Simulation summary

At the PET-MAD-S 1.6 (machine-learned potential) level, IrPtCu6 [No. 123] shows a G_Hill of 74.34 GPa, a modulus of elasticity (Hill average) of 194.7 GPa, a c11 of 223.2 GPa, a c12 of 145.2 GPa, a c13 of 142.2 GPa and a c33 of 228.0 GPa.
According to r²SCAN, CaScPt2Zn2 [P-3m1] has a shear elastic modulus of 21.7 GPa, a Young's modulus of 59.7 GPa, a Poisson's ratio (μ) of 0.38, a density ρ of 8.74 g cm⁻³, a B of 71.7 GPa and an elastic anisotropy (universal index) of 1.1.
At the r²SCAN level, LaY2Al [No. 71] shows a reflectance (λ = 450 nm) of 57 %, a reflectance (λ = 550 nm) of 57 %, a reflectance (λ = 633 nm) of 57 % and a reflectance (λ = 650 nm) of 57 %.
At the r²SCAN level, BaPtSb [P-6m2] shows a Drude plasma frequency in the a direction of 5.1 eV and a ħω_p,c of 1.6 eV.
According to r²SCAN+rVV10, Cs3AcTh2Te6 [No. 12] has a density of states at the Fermi level of 0.58 per eV per atom.
According to r²SCAN+U ΔSCF, scaled to measurement, BaSrMgSi2O7 [No. 4] has an estimated E_abs (Ce³⁺, lowest 4f→5d) of 3.82 eV.
According to GGA-PBEsol, MgPd5Te [No. 123] has a K0 of 146 GPa.
At the r²SCAN+rVV10 level, Ag2MnAlSe4 [No. 82] shows a r.m.s. amplitude of thermal vibration of Se along the c-axis at T = 298 K of 0.149 Å and a Se RMS displacement ⊥ c at 298 K of 0.141 Å.
At the B1WC level, ScGaAlN3 [No. 44] ((001) plane strained biaxially by -2%) shows a theoretical smallest valence-to-conduction band gap at the same k-point of 2.949 eV.
At the r²SCAN+rVV10 level, MgAl2Te3Se [No. 1] shows an electron band mass of 0.42 mₑ.
According to r²SCAN, In2Al2AsSb3 [No. 115] has a heat of formation of -0.29 eV atom⁻¹.
At the r²SCAN level, Hf2TiNi2Rh2As4 [No. 6] (temp. 600 K) shows a phonon frequency at 50% of cumulative κ_lat (grain size 100 nm) of 54 1/cm and a phonon frequency at 90% of cumulative κ_lat (grain size 100 nm) of 97 1/cm.
According to TASK, Ga2Al2PSb3 [P1] (P1 order with 42% unlike pairs) has an orientationally averaged effective hole mass (harmonic average) of 0.202 mₑ.
According to r²SCAN+U, NaVF4 [No. 14] has an elastic stiffness C44 of 25.1 GPa, an elastic stiffness C55 of 18.0 GPa, an elastic stiffness C66 of 3.8 GPa, an elastic stiffness C15 of 9.4 GPa, an elastic stiffness C25 of 9.9 GPa and an elastic stiffness C35 of -5.8 GPa.
At the r²SCAN+rVV10 level, Im-3m Mo(110) on Fm-3m BaO(100) shows a smallest cross-interface atomic separation of 1.92 Å and an interfacial dipole energy of 3.72 eV.
According to HSE, Tl2WO6 [P321] has a theoretical band-gap energy of 2.50 eV.